Calculated properties

Formula & Space group & Theory & Reflectivity (450 nm) [%] & Reflectivity (550 nm) [%] & Reflectivity (633 nm) [%] & Reflectivity (650 nm) [%] \\
\hline
As3 Mg1 Pd4 Sr2 & P-4m2, #115 & r²SCAN & 32 & 51 & 53 & 53 \\
P1 Pd1 Zr1 & P-62m, #189 & r²SCAN & 45 & 44 & 45 & 45 \\
Ni1 Pt3 Si4 Sr2 & P-4m2, #115 & r²SCAN & 45 & 60 & 62 & 63 \\
ScSnTe & P4/nmm & r²SCAN+rVV10 & 52 & 46 & 43 & 43 \\